Ag2 Ca1 Cl8 Pu1 (P2/m) was studied in r2SCAN+U, where its magnetic moment equals 0.00 μB/formula unit.